Q: What does GW (G₀W₀@r²SCAN) give for Cs2S2O6 (P63mc)?
A: The computed least direct gap is 8.69 eV, the quasiparticle weight at valence top is 0.82, the quasiparticle weight at conduction bottom is 0.88, the computed band gap with spin-orbit coupling is 8.69 eV and the computed least direct gap with spin-orbit coupling is 8.69 eV.